First-principles data

Ca3As2 (calcium arsenide) in P-3m1, (10-11) surface plane, Ca termination above As, from the bulk band edges / DFT-HSE06 / surface ionisation energy 3.15 eV
CoSF(001) slab in P2/m, S termination above Co, from the bulk band edges / DFT-r2SCAN / surface ionisation energy 5.39 eV
Ag2NOF7(100) slab in P2_1 / r2SCAN+rVV10 / surface ionisation energy 8.78 eV
SiO2 in P21/c, (100) surface, ending in O over Si, from the bulk band edges / DFT-HSE06 / surface ionisation energy 10.68 eV; vs experiment: SiO2 (amorphous): surface ionisation energy = 9.4 eV